MgLa4Ni (F-43m) by DFT (PBE) → volume of the unit cell 2916 Å³, number of atoms in the cell 96
Ba2BiNbO6 (C2/m) by OFR2 → volume of the unit cell (20 atoms) 310.4 Å³, volume per atom 15.52 Å³
Sc2CF2 (P-3m1) by r2SCAN meta-GGA → unit-cell volume (5 atoms) 62.70 Å³
Cr3Fe2 (C2/m) by MEAM (force field) → cell volume 118.7 Å³, number of atoms in the cell 10
wurtzite gallium(III) antimonide (P6_3mc) by r²SCAN+D3(BJ) → cell volume 113.4 Å³, number of formula units Z 2
Ga5N4Sb (I-4m2) by GFN1-xTB (tight binding) (remark: doubtful: it relaxed to a cell whose proportions differ from the given one's by over 8%) → unit cell volume 308.4 Å³, number of formula units Z 2
ScTaN2O (Ima2) by r²SCAN-L → volume of the unit cell 233.4 Å³, number of atoms in the cell 20
YO(OH) (Pm) by r²SCAN+rVV10 → cell volume (16 atoms) 173.1 Å³
Pb3CdS4 (Pmmm) by HSE06 hybrid DFT → conventional cell volume (Z = 1) 200.2 Å³
Ga4N3As (P3m1) by GFN1-xTB (tight binding) → cell volume V 125.2 Å³, number of formula units Z 1
CaV2(PO4)2 (C2/c) by r²SCAN+U → unit cell volume 1277 Å³, number of atoms in the cell 104
Ca2Tl6N (P-3m1) by r²SCAN+rVV10 → unit cell volume 233.3 Å³, number of atoms in the cell 9
CsInI4 (I4_1) by DFT (PBE) → conventional cell volume 2015 Å³, number of atoms in the cell 24
NaGa6Al2TaN10 (R3m) by r2SCAN meta-GGA → unit cell volume (hexagonal axes) 680.4 Å³, number of formula units Z 3
NiGa2Te4 (P-3m1) by r²SCAN+rVV10 → cell volume 197.5 Å³, number of atoms in the cell 7, volume per atom 28.21 Å³
SnSiO4 (I4_1md) by r2SCAN meta-GGA → unit cell volume 239.5 Å³, number of formula units Z 4
PdAl2Si2 (P-3m1) by PET-OMat-S (machine-learned potential) → conventional cell volume 86.78 Å³, number of formula units Z 1, volume per atom 17.36 Å³
KNaLiAsS4 (I-4) by DFT-LDA → volume of the unit cell (Z = 2) 352.4 Å³
BaSrZr2S6 (P-6m2) by PBE+rVV10L → unit cell volume 247.2 Å³, number of formula units Z 1, volume per atom 24.72 Å³
Ce3Si2 (P4/mbm) by r2SCAN meta-GGA → unit cell volume (10 atoms) 257.6 Å³, volume per atom 25.76 Å³
SrAsFeMnO6 (R3) by DFT (PBE) → volume of the conventional unit cell (hexagonal axes, Z = 3) 370.0 Å³
V2Au2Al3Ga (Fmmm) by r2SCAN meta-GGA → unit cell volume 476.2 Å³, number of formula units Z 4, volume per atom 14.88 Å³
W3Mo5N8 (P-6m2) by r2SCAN meta-GGA → volume of the unit cell (16 atoms) 161.3 Å³
Li3Y2AgSi4 (P-4m2) by r2SCAN meta-GGA → unit cell volume 179.3 Å³, number of formula units Z 1
Ca2N2Br (C2/c) by DFT (PBEsol) → unit cell volume 351.0 Å³, number of atoms in the cell 20
Hf5S2Se8 (P3m1) by PBE+D3(BJ) → volume of the conventional unit cell 355.3 Å³, number of atoms in the cell 15
Ti-umbite (K2TiSi3O9·H2O) by r2SCAN meta-GGA → unit cell volume 915.8 Å³, number of atoms in the cell 72, volume per atom 12.72 Å³
Sr2CaSe3 (Cmcm) by DFT (PBEsol) → volume of the unit cell 684.9 Å³, number of formula units Z 4
Ca2Pd9Sn3 (Cmcm) by r2SCAN meta-GGA → unit cell volume 1027 Å³, number of atoms in the cell 56
magnesium monoxide (F-43m) by DFT-LDA → volume of the conventional unit cell 92.32 Å³, number of formula units Z 4
ScB7P8 (Imm2) by PBE+D3(BJ) → cell volume (Z = 2) 455.5 Å³, volume per atom 14.24 Å³
Sb3Cl14Br (I4/m) by r2SCAN meta-GGA → volume of the unit cell (36 atoms) 1080 Å³